DFT results

formula, space group, theory, result
CsCuAm2S4, Cmcm, r2SCAN+rVV10, mean Bader charge (Cs) 0.78 e; mean Bader charge (Cu) 0.52 e; mean Bader charge (Am) 1.68 e; mean Bader charge (S) -1.16 e
Zr4Se5S, C2/m, DFT (r2SCAN), mean Bader charge (Zr) 1.83 e; mean Bader charge (Se) -1.10 e; mean Bader charge (S) -1.84 e